- ThCu₂P₂ (P3̄m1): ensemble Monte Carlo (on r2SCAN's valleys corrected by HSE06) electron drift velocity vd at E = 100 kV/cm 0.57 10⁷ cm/s